DFT-r2SCAN predicts that the (131) surface of CaCuGe3 in Cmmm has an Ead (intact NH3, r2SCAN) of -0.86 eV.